Computed values

[r²SCAN] monoclinic Au₄PdSn (C2/m, no. 12): Drude plasma frequency = 5.84 eV, Fermi velocity v_F (rms) = 8.49 ×10⁵ m/s, resistivity–mean free path product (ρλ) = 12.7 ×10⁻¹⁶ Ω m², smallest intraband plasma frequency = 5.32 eV, largest intraband plasma frequency = 6.15 eV, product of bulk resistivity and mean free path (ρ_0λ) along the optimal axis = 11.6 ×10⁻¹⁶ Ω m²
[r2SCAN+rVV10] tetragonal InSe₃Sn₂ (I4/mmm, no. 139): Drude plasma frequency = 3.37 eV, Fermi velocity v_F (rms) = 7.09 ×10⁵ m/s, resistivity–mean free path product (ρλ) = 32.3 ×10⁻¹⁶ Ω m², smallest intraband plasma frequency = 2.58 eV, largest intraband plasma frequency = 3.70 eV, product of bulk resistivity and mean free path (ρ_0λ) along the optimal axis = 26.3 ×10⁻¹⁶ Ω m²
[r²SCAN] hexagonal PTe₂Zr₆ (P6̄2m, no. 189): Drude plasma frequency = 1.96 eV, Fermi velocity v_F (rms) = 1.74 ×10⁵ m/s, resistivity–mean free path product (ρλ) = 24.5 ×10⁻¹⁶ Ω m², smallest intraband plasma frequency = 1.72 eV, largest intraband plasma frequency = 2.37 eV, product of bulk resistivity and mean free path (ρ_0λ) along the optimal axis = 16.9 ×10⁻¹⁶ Ω m²
[r²SCAN] orthorhombic BLaRh₃Si (Cmcm, no. 63): Drude plasma frequency = 2.53 eV, Fermi velocity v_F (rms) = 4.12 ×10⁵ m/s, resistivity–mean free path product (ρλ) = 33.3 ×10⁻¹⁶ Ω m², smallest intraband plasma frequency = 2.00 eV, largest intraband plasma frequency = 2.78 eV, product of bulk resistivity and mean free path (ρ_0λ) along the optimal axis = 26.4 ×10⁻¹⁶ Ω m²